{"formula": "monoclinic Sr3Al2P4 (201) surface", "sg": "C2/c, monoclinic", "xc": "r2SCAN+rVV10", "surface energy [J/m²]": 0.85}
{"formula": "monoclinic W(PO4)F (11-1) surface", "sg": "C2/c, monoclinic", "case": "terminated by O over P", "xc": "r2SCAN+U", "surface energy [J/m²]": 1.12}
{"formula": "monoclinic Ba3Sn2S7 (100) surface", "sg": "P2_1/c, monoclinic", "xc": "r2SCAN+rVV10", "surface energy [J/m²]": 0.48}
{"formula": "orthorhombic Sr4GaSb (001) surface", "sg": "Pmn2_1, orthorhombic", "xc": "r2SCAN+rVV10", "surface energy [J/m²]": 0.60}
{"formula": "tetragonal ordered Cd0.8Hg0.2Te (100) surface", "sg": "I-4m2, tetragonal", "case": "6.9 Å thick film", "xc": "HSE06", "surface energy [J/m²]": 0.23}
{"formula": "FeCo2Zn", "sg": "Fm-3m", "case": "(311) surface", "xc": "r2SCAN", "surface energy [J/m²]": 2.19}
{"formula": "monoclinic Ba3B19O7 (100) surface", "sg": "C2, monoclinic", "xc": "r2SCAN", "surface energy [J/m²]": 0.59}
{"formula": "monoclinic Cd5InSb2As3 (021) surface", "sg": "Cc, monoclinic", "xc": "r2SCAN+rVV10", "remark": "perhaps lowered by a distortion", "surface energy [J/m²]": 0.63}